DFT results

1. monoclinic Nb7TiLa4Li8O28 in #8: r2SCAN unit cell volume (Z = 2) 1135 Å³, volume per atom 11.82 Å³